Task: estimate the r²SCAN result for Ba3YRh2O9 (P-3m1).
Answer: ⟨V_Bader⟩(Ba) 21.7 Å³, ⟨V_Bader⟩(Y) 11.5 Å³, ⟨V_Bader⟩(Rh) 10.3 Å³ and ⟨V_Bader⟩(O) 12.4 Å³

Q: What does r²SCAN give for LaMg2Pd2Sn2 (R-3m)?
A: The ⟨V_Bader⟩(La) is 24.6 Å³, the ⟨V_Bader⟩(Mg) is 6.4 Å³, the ⟨V_Bader⟩(Pd) is 27.1 Å³ and the ⟨V_Bader⟩(Sn) is 31.2 Å³.

Task: estimate the r²SCAN result for SrCu4Ag (F-43m).
Answer: ⟨V_Bader⟩(Sr) 15.9 Å³, ⟨V_Bader⟩(Cu) 14.9 Å³ and ⟨V_Bader⟩(Ag) 20.5 Å³

Q: What does r²SCAN give for MgNi9In2 (R-3m)?
A: The ⟨V_Bader⟩(Mg) is 5.9 Å³, the ⟨V_Bader⟩(Ni) is 13.0 Å³ and the ⟨V_Bader⟩(In) is 16.2 Å³.